## NaLiBa2H6 (I4/mmm)
SevenNet-l3i5 (machine-learned potential) results
volume of the conventional unit cell: 278.1 Å³
number of formula units Z: 2
volume per atom: 13.90 Å³

## Au3 Ge1 Mg4 (R-3m, No. 166)
rMS-RPBEl results
volume of the conventional unit cell (hexagonal axes): 432.9 Å³
number of atoms in the cell: 24

## SrPbTi2O6 (Amm2)
r²SCAN results
volume of the conventional unit cell: 248.0 Å³
number of formula units Z: 2

## hcp Au
GGA-PBEsol results
volume of the conventional unit cell: 34.61 Å³
number of atoms in the cell: 2
volume per atom: 17.31 Å³

## Al5 Co1 (I4/mcm, No. 140)
GGA-PBEsol results
volume of the conventional unit cell: 365.8 Å³
number of atoms in the cell: 24
volume per atom: 15.24 Å³

## Al1 Ta1 W2 (Immm, No. 71)
GGA-PBEsol results
volume of the conventional unit cell: 126.7 Å³
number of formula units Z: 2
volume per atom: 15.83 Å³

## Au1 Hf2 Mo1 (P4/mmm, No. 123)
HSE results
volume of the conventional unit cell: 75.40 Å³
number of formula units Z: 1
volume per atom: 18.85 Å³

## Ca1 Zn2 (Imma, No. 74)
r²SCAN results
volume of the conventional unit cell (Z = 4): 247.2 Å³
volume per atom: 20.60 Å³

## Ag3 P1 Te4 (Pmn21, No. 31)
HSE results
volume of the conventional unit cell: 491.0 Å³
number of atoms in the cell: 16
volume per atom: 30.69 Å³

## At2 Cl1 Y1 (R3m, No. 160)
r²SCAN+rVV10 results
volume of the conventional unit cell (hexagonal axes, Z = 3): 434.1 Å³

## K2CuNbS4 (Fddd)
r²SCAN+rVV10 results
volume of the conventional unit cell: 1638 Å³
number of formula units Z: 8

## Ba2Ag4Sn3Bi (P-4m2)
r²SCAN results
volume of the conventional unit cell: 275.4 Å³
number of formula units Z: 1

## Cd1 Pb3 Te4 (Pm-3m, No. 221)
GGA-PBEsol results
volume of the conventional unit cell: 254.8 Å³
number of atoms in the cell: 8

## CsCl-type RuAl
revPBE results
volume of the conventional unit cell: 27.55 Å³
number of atoms in the cell: 2

## Li1 Na1 Nb2 S6 (R3, No. 146)
GGA-PBE results
volume of the conventional unit cell (hexagonal axes, 30 atoms): 629.3 Å³
volume per atom: 20.98 Å³

## Hf1 N3 Ti2 (Immm, No. 71)
GGA-PBEsol results
volume of the conventional unit cell: 121.0 Å³
number of formula units Z: 2

## Mn3 Nb2 Ru3 Ta1 Ti3 (Cmm2, No. 35)
HSE results
volume of the conventional unit cell (24 atoms): 341.8 Å³

## Tl2GeF6 (P-3m1)
HSE results
volume of the conventional unit cell (Z = 1): 154.2 Å³

## Ag1 Ir2 Ru1 (P3m1, No. 156)
HSE results
volume of the conventional unit cell: 58.48 Å³
number of formula units Z: 1

## In1 Li1 Te2 (R-3m, No. 166)
r²SCAN+rVV10 results
volume of the conventional unit cell (hexagonal axes): 322.4 Å³
number of atoms in the cell: 12

## C2 Ge5 Hf3 Si4 (R3m, No. 160)
DFT-LDA results
volume of the conventional unit cell (hexagonal axes, Z = 3): 758.2 Å³
volume per atom: 18.05 Å³

## In6AsSb5 (Pmmm)
GGA-PBEsol results
volume of the conventional unit cell (12 atoms): 305.3 Å³

## PbSiGe2 (P3m1)
GGA-PBE results
volume of the conventional unit cell (12 atoms): 327.0 Å³
volume per atom: 27.25 Å³

## C2 Cu1 N3 (Cmcm, No. 63)
rev-vdW-DF2 results
volume of the conventional unit cell (Z = 4): 321.9 Å³
volume per atom: 13.41 Å³

## In3GaN4 (Pm)
GGA-PBE results
volume of the conventional unit cell: 118.9 Å³
number of atoms in the cell: 8
volume per atom: 14.86 Å³

## Ta7Fe6 (R-3m)
EAM (force field) results
volume of the conventional unit cell (hexagonal axes, Z = 3): 563.5 Å³

## Tl3PbBr5 (P41)
r²SCAN+rVV10 results
volume of the conventional unit cell: 1158 Å³
number of formula units Z: 4

## Cu1 Li1 O1 (I4/mmm, No. 139)
GGA-PBE results
volume of the conventional unit cell: 280.6 Å³
number of formula units Z: 8
volume per atom: 11.69 Å³

## Mo1 Nb10 Sn4 W1 (I-42m, No. 121)
r²SCAN results
volume of the conventional unit cell: 583.4 Å³
number of formula units Z: 2

## ZrWO4 (P4/mmm)
GGA-PBEsol results
volume of the conventional unit cell (6 atoms): 61.69 Å³

## HfMoTi2N4 (I-4m2)
r²SCAN results
volume of the conventional unit cell (16 atoms): 163.3 Å³

## Ga1 K1 Si1 (P63/mmc, No. 194)
PET-MAD-S 1.6+D3(BJ) (machine-learned potential) results
volume of the conventional unit cell: 155.7 Å³
number of formula units Z: 2
volume per atom: 25.95 Å³